Computed values

* orthorhombic Ti2TaPt (space group Ama2): r2SCAN meta-GGA (remark: metallic, and in good metals electrons carry most of the heat) Pugh's ratio B/G 2.03, speed of longitudinal sound waves 5.16 km s⁻¹, transverse sound velocity 2.81 km s⁻¹, average acoustic velocity 3.14 km s⁻¹, TD 369 K, minimum phonon thermal conductivity 0.93 W/mK